tetragonal Ga4GeSb2Se (space group I-42m, #121), electron carriers by r2SCAN + spin-orbit coupling (remark: The undoped crystal's own electrons and holes change the coefficient by 10 μV/K or more up to 10¹⁸ per cm³ at 600 K and up to 10¹⁹ at 900 K, and the second set's often at heavier doping and lower temperature too. Those values hang on the gap, and on giving electrons and holes the same relaxation time. r2SCAN usually makes a gap too narrow. HSE06 gives these bands a gap of 0.58 eV) → highest power factor over relaxation time (with a coefficient of at least 100 microvolt per K, 600 K) 11 ×10¹⁰ W/(m K² s), highest power factor over relaxation time (with a coefficient of at least 100 microvolt per K, 900 K) 25 ×10¹⁰ W/(m K² s)
monoclinic Mg2Cd2TeSe3 (space group C2, #5), holes by r2SCAN + spin-orbit coupling → highest power factor over relaxation time (300 K) 8.4 ×10¹⁰ W/(m K² s), highest power factor over relaxation time (600 K) 25 ×10¹⁰ W/(m K² s), highest power factor over relaxation time (900 K) 38 ×10¹⁰ W/(m K² s)